Calculated properties

## ZrIn (P4/mmm)
r2SCAN meta-GGA results
volume-normalized absorption cross section of a small nanosphere in water (400–700 nm): 14 μm²/μm³
volume-normalized absorption cross section of a small nanosphere in water (700–1350 nm): 6.8 μm²/μm³

## orthorhombic BiVO4(010)/Si(110) interface
r²SCAN+rVV10 with HSE06 band edges results
valence band offset Ev(film) − Ev(substrate): -2.63 eV
conduction band offset Ec(film) − Ec(substrate): -0.199 eV

## BiTaO4 (Pnna)
r2SCAN meta-GGA results
pressure coefficient dω/dp of the highest optical phonon: 4.5 cm-1/GPa
mode gamma of the highest-energy phonon: 0.52
minimum mode Grüneisen parameter γ_min (ω ≥ 50 cm-1): -3.3
K0: 105 GPa

## quartz-type AlAsO4, neutral vacant oxygen site (Va_O)
r²SCAN+rVV10 with the RPA's correction results
RPA-corrected E_f(V_O): 3.58 eV

## Sr2CaMoO6 (Pmmn), electrons
HSE06 + spin-orbit coupling results
S at carrier concentration 1e+18 cm⁻³ and T = 300 K: -611 uV/K
S at carrier concentration 1e+19 cm⁻³ and T = 300 K: -413 uV/K
S at carrier concentration 1e+20 cm⁻³ and T = 300 K: -224 uV/K
S at carrier concentration 1e+21 cm⁻³ and T = 300 K: -87 uV/K

## hexagonal AlSc2 (P6_3/mmc)
r2SCAN meta-GGA results
volume per atom: 21.3 Å^3/atom

## Pb5S4Se (R-3m)
DFT (PBEsol) results
theoretical band gap: 0.18 eV

## triclinic C6H15Cl3N3P3 (P-1)
r²SCAN+rVV10 results
mean Bader effective charge QB of C: 0.14 e
mean Bader effective charge QB of H: 0.03 e
mean Bader effective charge QB of P: 1.96 e
mean Bader effective charge QB of N: -1.85 e
mean Bader effective charge QB of Cl: -0.56 e

## h-BN (P6_3/mmc), nitrogen–vacancy complex (N_B–Va_B)
PBE0 results
remark: the host may rearrange around N_B–v_B(-3); N_B–v_B(-3) may not be converged
E(2−/3−) - E_VBM: 5.22 eV

## trigonal AgBr6KTi (P-31c)
r²SCAN+rVV10 shifted to the HSE06 gap results
n⊥c (λ = 589 nm): 2.95
nc(589 nm): 2.25

## triclinic B2Co2O5 (P-1), T = 600 K
r²SCAN+U results
a-axis lattice thermal conductivity: 3.2 W/mK
b-direction phonon thermal conductivity kph: 2.9 W/mK
κph ∥ c: 3.0 W/mK

## KSeO2F (P21/m)
MACE-MPA-0 (machine-learned potential) results
frequency of the lowest Γ-point optical mode (negative values denote imaginary frequencies): 44.38 cm-1